Calculated properties

## orthorhombic KFe2S3 (Cmcm)
DFT-r2SCAN results
magnetic moment per formula unit: 0.00 μB

## cubic TlUO3 (Pm-3m)
DFT-HSE06 results
magnetic moment per formula unit: 0.00 μB

## La2O2(SO4) (C2/c)
r²SCAN+rVV10 results
magnetic moment per formula unit: 0.00 μB

## rhombohedral YAlTe3 (R3m)
optB86b-vdW results
magnetic moment per formula unit: 0.00 μB

## orthorhombic La3SbO7 (Cmcm)
r²SCAN+rVV10 results
magnetic moment per formula unit: 0.00 μB

## cubic Os2TiAl (Fm-3m)
DFT-r2SCAN results
magnetic moment per formula unit: 0.00 μB

## NaCl-type ThC
DFT-PBE results
magnetic moment per formula unit: 0.00 μB

## tetragonal TiPt2Cu (I4/mmm)
DFT-r2SCAN results
magnetic moment per formula unit: 0.00 μB